First-principles data

Calculations on rhombohedral Eu6 O12 Te1 in R-3, #148 with DFT (r2SCAN) yield a total magnetic moment per atom of 1.89 Bohr magnetons per atom.
Calculations on tetragonal LiAlI4 (lithium aluminum iodide) in P-42c, #112 with DFT (LDA) yield a total magnetic moment per atom of 0.00 Bohr magnetons per atom.